With SCAN, we obtain for Ti2CuAg3 [P-6m2] (remark: doubtful: it includes the strain energy of another functional's geometry) an energy of mixing from TiCu2 and TiAg2 in the P6/mmm structure of 34.09 meV/atom.